Computed values

formula	symmetry	system	method	remark	defect formation energy at mid-gap [eV]
Li6Ho(BO3)3	P21/c	Mg on Li's site, site 4e at 0.22 0.21 0.87, in the growth that favours it most	r2SCAN with HSE06 band edges	-	-0.14
Bi7Nb3O18	P1, #1	fluorine-on-oxygen substitution, site 1a at 0.31 0.47 0.93, in the growth that favours it most	r2SCAN with HSE06 band edges	further charges may be stable	-0.32
lisiguangite (BiCuPtS3)	-	fluorine-on-sulfur substitution, site 4a at 0.24 0.13 0.91, in the growth that favours it most	r2SCAN with HSE06 band edges	-	1.30
beta-strontium cyanamide	-	silicon-on-nitrogen substitution, in the growth that favours it most	r2SCAN with HSE06 band edges	further charges may be stable	4.75
scheelite-type dysprosium niobate	-	fluorine-on-oxygen substitution, in the growth that favours it most	r2SCAN with HSE06 band edges	-	-0.32
Cu2Al2Se3S	C2	Se vacancy, site 2a at 0 0.73 0, in the growth that favours it most	r2SCAN with HSE06 band edges	-	2.44
Ag2InAlO4	P-3m1	interstitial H, in equilibrium with the phases into which the crystal would decompose	r2SCAN with HSE06 band edges	-	1.32
BaLaAuTeSe2	Cmcm, #63	gold vacancy, in the growth that favours it most	r2SCAN+rVV10 with HSE06 band edges	-	0.15
Pd3P2S8	P-3m1	O on S's site, site 2d at 1/3 2/3 0.6, in the growth that favours it most	r2SCAN+rVV10 with HSE06 band edges	-	0.30
praseodymium indate	Pnma, #62	indium vacancy, in the growth that favours it most	r2SCAN with HSE06 band edges	further charges may be stable	2.65
MgHgZn2S4	I-42m, #121	hydrogen interstitial, in the growth that favours it most	r2SCAN with HSE06 band edges	further charges may be stable	1.27
zinc-blende ZnS	F-43m, #216	chlorine-on-sulfur substitution, in the growth that favours it most	r2SCAN with HSE06 band edges	-	0.27
Ba2MgB6O12	R-3, #148	silicon-on-boron substitution, in the growth that favours it most	r2SCAN with HSE06 band edges	-	2.15
diamond-cubic germanium	Fd-3m, #227	substitutional aluminum impurity, in the growth that favours it most	r2SCAN with HSE06 band edges	-	-0.05
cesium peroxide	Immm, #71	fluorine-on-oxygen substitution, in the growth that favours it most	r2SCAN+rVV10 with HSE06 band edges	further charges may be stable	0.62
C20H14O2	P-1, #2	chlorine-on-oxygen substitution, in equilibrium with the phases into which the crystal would decompose	r2SCAN+rVV10 with HSE06 band edges	further charges may be stable	0.88
CaSi(BO3)2	R-3, #148	lithium-on-calcium substitution, in the growth that favours it most	r2SCAN with HSE06 band edges	further charges may be stable	0.00
trigonal tellurium	P3_121, #152	monovacancy, in the growth that favours it most	r2SCAN+rVV10 with HSE06 band edges	further charges may be stable	0.99